DFT results

With LDA+U, we obtain for Mo2CrS2Se4 [#156] (-3% biaxial strain in the (0001) plane) (remark: not the ground state; doubtful) a total energy per atom referenced to zero strain of 25.93 meV per atom and a mean biaxial stress (tension positive) of -7.781 GPa.
Calculations on ZrTiPd2Si2 [R3m] (+2.4% biaxial strain in the (11-20) plane) with PET-OMat-S (machine-learned potential) yield a total energy per atom referenced to zero strain of 14.23 meV per atom and a mean biaxial stress (tension positive) of 5.179 GPa.
With r2SCAN, we obtain for In3B2As5 [#44] (+1.5% biaxial strain in the (100) plane) a total energy per atom referenced to zero strain of 5.334 meV per atom and a mean biaxial stress (tension positive) of 2.628 GPa.
Calculations on Ti2Se3 [#167] (+1% biaxial strain in the (0001) plane) with HSE06 yield a total energy per atom referenced to zero strain of 1.436 meV per atom and a mean biaxial stress (tension positive) of 1.095 GPa.
Calculations on Al3AsSb2 [P3m1] (-2.4% biaxial strain in the (0001) plane, other dimensions held) with LDA yield a total energy per atom referenced to zero strain of 14.93 meV per atom and a mean biaxial stress (tension positive) of -3.975 GPa.
Calculations on Sn2Sb2Te3S2 [#8] (-1.5% biaxial strain in the (100) plane) with r2SCAN (remark: doubtful: the cell's symmetry or starting geometry may have kept it from a lower structure) yield a total energy per atom referenced to zero strain of 3.856 meV per atom and a mean biaxial stress (tension positive) of -0.888 GPa.
With PET-OMat-S (machine-learned potential), we obtain for Ta4Cr3 [P6/mmm] (+1.2% uniaxial strain along [0001]) a total energy per atom referenced to zero strain of 2.094 meV per atom and a tension-positive uniaxial stress of 3.515 GPa.
With MACE-MPA-0 (machine-learned potential), we obtain for CdHg3Zn4Se8 [#156] (-0.8% biaxial strain in the (10-10) plane) a total energy per atom referenced to zero strain of 0.802 meV per atom and a mean biaxial stress (tension positive) of -0.594 GPa.